Simulation summary

manganese monosilicide (space group Pm-3m) by r2SCAN => density 6.516 g cm⁻³, mean nearest-neighbor separation 2.395 angstrom, lattice parameter a 2.766 angstrom, mean distance between the manganese site and the 8 closest atoms 2.395 angstrom; vs experiment: MnSi (P213): density = 5.9 g/cm³ (given as specific gravity)
Ti4NiPt3Ge4 (space group P-43m) by PBEsol => density 9.372 g cm⁻³, mean nearest-neighbor separation 2.481 angstrom, lattice parameter a 5.843 angstrom, average distance from Pt to its 8 nearest neighbors 2.556 angstrom, average distance from Ni to its 8 nearest neighbors 2.456 angstrom
CdHg2S3 (space group C2) by r2SCAN => density 6.92 g cm⁻³, energy relative to competing phases 25 meV per atom, cohesive energy 2.21 eV per atom
TiO2-SiO2-GeO2-La2O3 glass (15.5 mol% SiO2, 9.3 mol% GeO2 and 3.1 mol% La2O3, balance TiO2) by r2SCAN+rVV10 (remark: a learned potential made the glass) => density 3.83 g cm⁻³